According to PBEsol+DMFT, Co2PtNi2Al5 (P4/mmm) has a linear specific heat coefficient γ of 12.94 mJ/(mol K²).
At the r²SCAN level, Cu1 Ga10 La2 (I4/mmm) shows an energy above the convex hull of 0.0 meV/atom, a cohesion energy of 3.58 eV per atom, a D(EF) of 0.22 per eV per atom, an unrenormalised electronic heat capacity coefficient of 6.6 mJ/(mol K²) and a D_calc of 6.88 g/cm3.